Formula & Space group & Functional & Spin moment of manganese [Bohr magnetons] & measured \\
\hline
hexagonal barium manganese oxide (BaMnO$_3$) & P6$_3$mc, no. 186 & DFT (PBE) & 2.20 & BaMnO3 (hexagonal, P63/mmc): ordered moment 3 μB (for Mn, 1.8 K) \\